Simulation summary

[MACE-MPA-0 (machine-learned potential)] Cd9Li (P4/mmm, tetragonal): V/N = 21.7 Å3/atom